Computed values

r2SCAN with HSE06 band edges predicts that Mg on Ga's site in BaNdGaO4 in P212121 (in the growth that favours it most) has a charge-state -1 formation energy (EF at the VB maximum) of 2.38 eV. r2SCAN+rVV10 gives Cs3MoS3 in No. 12 a formation enthalpy of -1.20 eV per atom. rVV10 predicts that K2Te in Fm-3m has a formation enthalpy of -1.06 eV per atom. r2SCAN+rVV10 gives Cs2KBr3 in No. 164 an energy above the ground-state hull of 37 meV per atom, an atomisation energy per atom of 3.15 eV per atom and a calculated density of 3.53 g/cm^3. PET-OMAD-S (machine-learned potential) predicts that InAl2Sb3 in No. 31 has an average volume per atom of 30.8 Å³/atom. r2SCAN+rVV10 gives Fr2RbBr3 in No. 164 a CBM effective mass of 0.36 m0. HSE06 gives LuBiO4 in No. 125 an average volume per atom of 12.6 Å³/atom. r2SCAN gives Al4CO4 in No. 36 a K/μ of 1.89, a speed of sound (longitudinal) of 9.26 km s⁻¹, a transverse sound velocity of 5.16 km s⁻¹, a mean sound velocity vm of 5.75 km s⁻¹, a Debye temperature (ΘD) of 740 K and a minimum lattice thermal conductivity κ_min of 2.0 W m⁻¹ K⁻¹. r2SCAN with HSE06 band edges predicts that a Vac_{Li} center in LiC2O2 in No. 12 (in the growth that favours it most) (remark: further charges may be stable) has a midgap formation energy of 0.64 eV. r2SCAN gives KReF8 in No. 129 an rms vibrational amplitude of potassium in the c direction at 298 K of 0.196 Å, a root mean square atomic displacement (K, ⊥ c, 298 K) of 0.173 Å, an rms vibrational amplitude of rhenium in the c direction at 298 K of 0.120 Å, a root mean square atomic displacement (Re, ⊥ c, 298 K) of 0.127 Å, an rms vibrational amplitude of fluorine in the c direction at 298 K of 0.202 Å and a root mean square atomic displacement (F, ⊥ c, 298 K) of 0.181 Å. r2SCANh gives Ag47S24I in No. 10 a calculated band-gap energy of 2.13 eV. PBEsol predicts that Ba2H3Br in No. 164 has a calculated band-gap energy of 1.85 eV. r2SCAN+rVV10 predicts that La5SiTe4 in No. 87 has a hyperbolic spectral bandwidth Δ(ħω) of 0.00 eV and an interband ε2 averaged over 800–2500 nm of 2.9. r2SCAN with spin–orbit coupling gives RbCu2VS4 in No. 40 (remark: The undoped crystal's own electrons and holes change the coefficient by 10 μV/K or more up to 10¹⁸ per cm³ at 900 K, and the second set's often at heavier doping and lower temperature too. Those values hang on the gap, and on giving electrons and holes the same relaxation time. r2SCAN usually makes a gap too narrow) an undoped Seebeck coefficient at 600 K in the density-of-states scattering model of 876 μV/K and an undoped Seebeck coefficient at 900 K in the density-of-states scattering model of 632 μV/K. r2SCAN predicts that AuGeS in Amm2 has a mean net atomic charge of Au from Bader analysis of -0.18 e, a mean net atomic charge of Ge from Bader analysis of 0.90 e and a mean net atomic charge of S from Bader analysis of -0.71 e. r2SCAN predicts that Ba3Ga10GeO20 in No. 12 has a single-crystal elastic constant C11 of 175 GPa, a single-crystal elastic constant C12 of 83.0 GPa, a single-crystal elastic constant C13 of 82.9 GPa, a single-crystal elastic constant C22 of 199 GPa, a single-crystal elastic constant C23 of 99.2 GPa and a single-crystal elastic constant C33 of 197 GPa. r2SCAN gives YHf2Cu6 in No. 191 an Y 4d orbital occupancy per atom of 2.5, a centre of gravity of the occupied Y 4d states with respect to the Fermi energy of -2.41 eV, a Hf 5d orbital occupancy per atom of 3.2, a centre of gravity of the occupied Hf 5d states with respect to the Fermi energy of -2.41 eV, a Cu 3d orbital occupancy per atom of 9.7 and a centre of gravity of the occupied Cu 3d states with respect to the Fermi energy of -3.35 eV. r2SCAN gives ordered Hf1.5Zr0.5Ge in No. 42 a bulk modulus K of 138 GPa. r2SCAN+U gives LaCeMo2O8 in No. 82 an n-type DOS effective mass of 2.6 m0, a NC (300 K) of 1e+20 per cm³, a splitting between the lowest CB and the next like-spin CB of 0.01 eV, an opposite-spin CB edge relative to the overall CB minimum of 0.48 eV, an effective hole mass of 31 m0 and a hole DOS mass mdh of 12 m0. r2SCAN+rVV10 predicts that ordered CsTe0.5S1.5 in No. 14 has an energy above the ground-state hull of 0.0 meV per atom, an atomisation energy per atom of 3.14 eV per atom, a calculated density of 3.74 g/cm^3 and an E_form (SOC) of -0.916 eV per atom. PBEsol+DMFT gives Ti4MnCu in P4/mmm a long-time d-shell moment in the paramagnet (maximum over sites) of 0.437 μB, a maximum short-time (τ = 0) d-shell moment of 1.872 μB and an effective mass enhancement of 1.296. r2SCAN+rVV10 predicts that Cd3GeCl8 in No. 166 has a CBM effective mass of 0.45 m0. r2SCAN predicts that MoAlB MAB phase in Cmcm has a shortest B–B bond length of 1.81 Å, a minimum aluminum–boron bond distance d_min of 2.30 Å and a minimum molybdenum–boron bond distance d_min of 2.35 Å. r2SCAN+U predicts that Sr2FeCrO6 in P1 has a single-crystal elastic constant C45 of 1.7 GPa, a single-crystal elastic constant C46 of 5.7 GPa and a single-crystal elastic constant C56 of 11.2 GPa. When Au (phase not stated) is measured, the work function is 5.1 eV (clean surface in vacuum). rev-vdW-DF2 predicts that a (0001)-oriented surface of Au in No. 166 (7.1 Å film) (remark: doubtful) has a work function of 5.54 eV. B3LYP gives SrBi2S4 in No. 166 a calculated minimum direct band gap of 2.229 eV. r2SCAN+U gives Sc3VO6 in R-3 (remark: the magnetic order is undecided) a total magnetic moment per atom of 0.00 μB/atom. r2SCAN gives MgPdZnGa2 in P21/m an interband imaginary permittivity ε″ at 0.5 eV of 38, an interband imaginary permittivity ε″ at 0.75 eV of 30, an interband imaginary permittivity ε″ at 1 eV of 28, an interband imaginary permittivity ε″ at 1.25 eV of 30, an interband imaginary permittivity ε″ at 1.5 eV of 38 and an interband imaginary permittivity ε″ at 2 eV of 31. r2SCAN gives a (101)-oriented surface of La3Cu4P4O2 in No. 139 (outermost layer a half layer of La, subsurface Cu) a La surface-atom displacement along the outward normal, referenced to the slab center of -0.17 Å. vdW-DF predicts that Pb4Si7C in No. 156 (remark: doubtful: it includes the strain energy of another functional's geometry) has a formation enthalpy of 0.72 eV per atom. r2SCAN+U gives Sr2SmCu2GaO7 in No. 46 (remark: 4f levels left out) an energy above the ground-state hull of 0.0 meV per atom, a calculated density of 6.15 g/cm^3 and a net magnetic moment excluding 4f moments of 0.00 μB per formula unit. r2SCAN+rVV10 gives C3H4F3NO in No. 14 an electric field gradient Vzz at O of -13.7 ×10²¹ V/m², an EFG asymmetry parameter η at the O site of 0.37, a magnitude of e²qQ/h at the O site of 8.49 MHz, a highest pure quadrupole resonance frequency of oxygen of 2.48 MHz, an electric field gradient Vzz at N of -6.87 ×10²¹ V/m² and an EFG asymmetry parameter η at the N site of 0.58.